single-layer BiOI on a NbSe2 electrode | r²SCAN+rVV10 | unrelaxed work of separation: 0.241 J/m² | spacing: 3.555 Å | work function of the contact: 5.778 eV | change of vacuum level on adding the sheet: -0.141 eV